Calculated properties

We ran DFT-PBEsol on tetragonal InScOSe2 (#129) and found that its volume is 20.0 Å³/atom.